formula & symmetry & case & theory & remark & result \\
\hline
AlSe (0001) & R-3m, #166 & - & band alignment in G0W0 (on r2SCAN's bands) & - & surface ionisation energy by G0W0 6.29 eV; surface electron affinity by G0W0 3.99 eV; barrier for holes from GaAs by G0W0 at the most stable face 0.56 eV; limiting barrier from GaAs by G0W0 0.17 eV; barrier for electrons from GaAs by G0W0 at the most stable face 0.17 eV \\
Bi2O2(SO3) & P1, #1 & (11-1) slab & band alignment in G0W0 (on r2SCAN's bands) & a learned potential puts a cut that couldn't be used 0.10 J/m² lower; the crystal distorts in a learned potential & surface ionisation energy by G0W0 7.83 eV; surface electron affinity by G0W0 4.19 eV; margin for making hydrogen at pH 7 by G0W0 -0.17 eV; margin for making oxygen at pH 7 by G0W0 2.58 eV; limiting margin for splitting neutral water by G0W0 at the most stable face -0.17 eV \\
BeGeN2 (010) & Pna21, #33 & - & band alignment in G0W0 (on r2SCAN's bands) & - & surface ionisation energy by G0W0 7.60 eV; surface electron affinity by G0W0 at the most stable face 2.10 eV \\